DFT results

An O-on-Zn antisite defect (OZn) in tetragonal dizinc titanate [P4<sub>3</sub>22] was studied in r²SCAN, against HSE06's band edges, where its defect donor level below the conduction band edge equals 2.91 eV and its deepest defect level measured from the nearest band edge equals 1.25 eV.
A Sc interstitial (Sc<sub>i</sub>) in hexagonal BaO<sub>4</sub>Sn<sub>3</sub> [P-62c] was studied in r²SCAN, against HSE06's band edges, where its defect donor level below the conduction band edge equals 0.52 eV, its acceptor ionization energy ΔE<sub>A</sub> from the valence band edge equals 2.14 eV and its deepest defect level measured from the nearest band edge equals 0.96 eV.